Calculated properties

When Tl2CO3 [C2/m] is calculated with r²SCAN+rVV10, the heat capacity Cv at 50 K is 55.2 J/(mol K), the heat capacity Cv at 100 K is 81.0 J/(mol K), the heat capacity Cv at 200 K is 98.4 J/(mol K), the heat capacity Cv at 298 K is 109.2 J/(mol K), the heat capacity Cv at 600 K is 130.8 J/(mol K) and the heat capacity Cv at 1000 K is 141.0 J/(mol K).